DFT results

## BaLaZr2O6 (space group P4/mmm)
optPBE-vdW results
unit-cell volume: 149.0 Å³
number of formula units Z: 1

## Ti3MoC4 (space group R-3m)
r2SCAN-L results
cell volume (hexagonal axes): 244.9 Å³
number of formula units Z: 3

## NbFeCoSi (space group F-43m)
PET-OMat-S (machine-learned potential) results
unit cell volume: 204.0 Å³
number of atoms in the cell: 16

## GeBr4 (space group I-42m)
HSE06+D3 results
unit-cell volume (Z = 2): 390.1 Å³

## akimotoite (MgSiO3) (space group R-3)
PET-MAD-S 1.6+D3(BJ) (machine-learned potential) results
cell volume V (hexagonal axes, Z = 6): 260.0 Å³

## W3NbSi8 (space group Cmmm)
MACE-MPA-0 (machine-learned potential) results
unit cell volume: 330.0 Å³
number of atoms in the cell: 24

## Mo5Ag (space group C2/m)
r2SCAN+SOC results
cell volume V: 190.4 Å³
number of atoms in the cell: 12
volume per atom: 15.87 Å³

## MgCd3Zn2O6 (space group P3m1)
PET-MAD-S 1.6 (machine-learned potential) results
unit-cell volume (12 atoms): 167.1 Å³

## AgScS2 (space group R-3m)
GGA-PBEsol results
unit cell volume (hexagonal axes): 222.4 Å³
number of atoms in the cell: 12

## SrAl2Te4 (space group I422)
HSE06+D3 results
cell volume (Z = 2): 432.9 Å³

## TiNi2Au (space group Fm-3m)
GGA-PBEsol results
unit cell volume (16 atoms): 209.4 Å³
volume per atom: 13.09 Å³

## Ti5TaPd8 (space group Pmmm)
r²SCAN results
cell volume V (14 atoms): 217.4 Å³
volume per atom: 15.53 Å³

## MgCuN (space group P42/mmc)
MACE-MPA-0 (machine-learned potential) results
cell volume: 76.08 Å³
number of atoms in the cell: 6

## Bi2Pb2O7 (space group Fd-3m)
r²SCAN results
unit cell volume (88 atoms): 1300 Å³
volume per atom: 14.78 Å³

## PdSiSe (space group Pca21)
r2SCAN+rVV10 results
cell volume (Z = 4): 212.2 Å³

## Zr9Co2P4 (space group P4/mbm)
GGA-PBE results
unit cell volume: 534.0 Å³
number of formula units Z: 2
volume per atom: 17.80 Å³